With HSE06, we obtain for the (01-12) surface of WMoF6 (space group R-3) (ending in 2 F over 2 F and WMo, from the bulk band edges) a surface ionization energy of 7.7 eV.

Calculations on the (1-11) facet of As4O20Zr3 (space group P-1, no. 2) (terminated by O (out of 3 O), with 2 O (out of 3 O) and O beneath, from the bulk band edges) with HSE06 yield a surface ionization energy of 8.2 eV.

With r2SCAN+rVV10, we obtain for the (001) facet of AsInS3 (space group Pnma, no. 62) (S-terminated, with As beneath, from the bulk band edges) a surface ionization energy of 6.3 eV.

Calculations on the (110) facet of lead zinc oxide (Pb3ZnO4) (space group P2_13, no. 198) with r2SCAN yield a surface ionization energy of 5.7 eV.

With r2SCAN, we obtain for the (010) facet of CdCu2GeSSe3 (space group Cm, no. 8) (CuSe-terminated, with CdGeSeS beneath, from the bulk band edges) a surface ionization energy of 5.3 eV.

Calculations on the (001) facet of scheelite-type BaMoO4 (space group I4_1/a, no. 88) with r2SCAN yield a surface ionization energy of 7.1 eV.

Calculations on the (001) facet of gittinsite (CaO7Si2Zr) (terminated by a half layer of O, with Si beneath, from the bulk band edges) with r2SCAN yield a surface ionization energy of 10.4 eV.

With r2SCAN+rVV10, we obtain for the (10-11) facet of cesium potassium aluminum antimonide (Cs6K3AlSb4) (space group P6_3/mmc, no. 194) (terminated by a half layer of K, with a half layer of Sb, a half layer of K and Cs beneath, from the bulk band edges) a surface ionization energy of 2.5 eV.

With HSE06, we obtain for the (111) surface of ThNiSn (space group F-43m) (ending in Th over Ni, from the bulk band edges) a surface ionization energy of 2.8 eV.

Calculations on the (201) facet of bilayer Ruddlesden–Popper La3Ni2O7 (space group Cmcm, no. 63) (Ni-terminated, with La and 2 O beneath, from the bulk band edges) with r2SCAN yield a surface ionization energy of 3.6 eV.

With r2SCAN, we obtain for the (101) facet of DyPS4 (space group I4_1/acd, no. 142) (terminated by 3 S, with Dy2S2 beneath, from the bulk band edges) (remark: 4f levels left out) a surface ionization energy of 6.3 eV.

With r2SCAN, we obtain for the (110) facet of wurtzite-stannite CdCu2GeS4 (CdS-terminated, with CuS beneath, from the bulk band edges) a surface ionization energy of 4.9 eV.

With HSEsol, we obtain for the (010) facet of cesium iridium oxide (Cs4IrO4) (space group C2/m, no. 12) (film 13.3 angstroms in thickness) a surface ionization energy of 3.8 eV.